[r²SCAN] Pt8ZnAl2 in No. 12: conventional cell volume (22 atoms) = 326.7 Å³
[r²SCAN] In2GaAlO6 in Cm: conventional cell volume = 231.5 Å³, number of atoms in the cell = 20, volume per atom = 11.57 Å³
[r²SCAN+rVV10] KCu4Te3 in No. 123: conventional cell volume = 180.9 Å³, number of atoms in the cell = 8
[GGA-PBEsol] AgHgAsO4 in No. 82: conventional cell volume (Z = 2) = 234.9 Å³
[PET-MAD-S 1.6 (machine-learned potential)] LiAgSc2S4 in No. 82: conventional cell volume (16 atoms) = 376.8 Å³
[r²SCAN] inverse spinel magnesium orthostannate in No. 74: conventional cell volume (28 atoms) = 323.1 Å³
[optB86b-vdW] ZnWO2Cl4 in No. 8: conventional cell volume (Z = 2) = 356.3 Å³, volume per atom = 22.27 Å³
[LDA] rhombohedral perovskite potassium metaniobate: conventional cell volume (hexagonal axes, Z = 3) = 186.0 Å³
[LDA] CoTe5 in No. 10: conventional cell volume (Z = 1) = 164.3 Å³, volume per atom = 27.38 Å³
[r²SCAN+rVV10] beta-plumbous oxide in No. 57: conventional cell volume (Z = 4) = 153.8 Å³
[r²SCAN] wurtzite cadmium monoxide in No. 186: conventional cell volume (Z = 2) = 65.88 Å³
[HSE] MgWPd6 in No. 123: conventional cell volume (8 atoms) = 119.5 Å³